DFT results

intermetallic La<sub>4</sub>Rh<sub>3</sub>Ga<sub>16</sub> in P4/mmm by r2SCAN => V<sub>zz</sub>(La) 3.41 ×10²¹ V/m², EFG asymmetry parameter η at the La site 0.85, magnitude of C<sub>Q</sub>(La) 17.0 MHz, highest NQR transition frequency for La 3.36 MHz
intermetallic Ta<sub>4</sub>Al<sub>5</sub> in I4/mmm by r2SCAN => V<sub>zz</sub>(Ta) -5.42 ×10²¹ V/m², EFG asymmetry parameter η at the Ta site 0.84, magnitude of C<sub>Q</sub>(Ta) 415 MHz, highest NQR transition frequency for Ta 82.3 MHz